Computed values

According to r²SCAN+rVV10, the Pm3̄m ScAl₃(110)/P3̄m1 CaMg₂N₂(101̄1) interface (remark: this method failed a lab check: work of separation) has a work of separation of 1.21 J/m².